| compound | symmetry | system | theory | remark | result |
|---|---|---|---|---|---|
| tetragonal ZnSrAsH | P4/nmm | - | r²SCAN | - | electron band mass 0.23 m₀ |
| trigonal barium titanium vanadium sulfide Ba<sub>2</sub>TiVS<sub>6</sub> | P-3m1 | - | r²SCAN | - | band center ε_3p − E<sub>VBM</sub> of occupied S states -2.69 eV |
| monoclinic rubidium uranium molybdenum oxide Rb<sub>2</sub>U<sub>3</sub>MoO<sub>12</sub> | C2/m | - | r2SCAN+U | - | hole effective mass m<sub>h</sub>* at 10° from the (001) normal 1.4 m₀; valence-band hole effective mass at an angle of 10° to a 1.9 m₀; effective mass of holes in the b direction 3.5 m₀ |
| orthorhombic Sb<sub>2</sub>Se<sub>3</sub> | - | sodium at the antimony position, crystallographic site 4c, frac. coords. [0.03, 0.25, 0.17] | r2SCAN+rVV10 with HSE06 band edges | further charges may be stable | E<sub>ZPL</sub> (electron capture, initial charge 0) 0.75 eV; classical nonradiative multiphonon (NMP) barrier for electron capture in charge state 0 0.01 eV |
| trigonal intermetallic BaSr<sub>8</sub>Ca<sub>3</sub> | P-31m | - | r²SCAN | - | unscreened plasma frequency 1.76 eV; root-mean-square Fermi velocity 2.64 ×10⁵ m/s; product of electrical resistivity ρ and carrier mean free path λ 50.2 ×10⁻¹⁶ Ω m²; lowest plasma frequency ω<sub>p</sub> 1.75 eV; ω<sub>p</sub>,max 1.76 eV; resistivity scaling figure of merit ρλ for the best axis 47.7 ×10⁻¹⁶ Ω m² |
| 1T-HfTe<sub>2</sub> | P-3m1 | tungsten at the hafnium position, substituted fraction x = 1/9 | N12 | doubtful: it includes the strain energy of another functional's geometry | substitution energy 2.79 eV |
| triclinic rubidium lead oxide Rb<sub>2</sub>Pb<sub>4</sub>O<sub>7</sub> | P-1 | - | r²SCAN | - | single-crystal elastic constant C11 124 GPa; single-crystal elastic constant C12 21.4 GPa; single-crystal elastic constant C13 18.7 GPa; single-crystal elastic constant C22 70.9 GPa; single-crystal elastic constant C23 26.9 GPa; single-crystal elastic constant C33 48.1 GPa |
| YAgBi2 | P4/nmm | - | r2SCAN+rVV10 | - | 450 nm reflectance 54 %; 550 nm reflectance 52 %; 633 nm reflectance 53 %; 650 nm reflectance 53 % |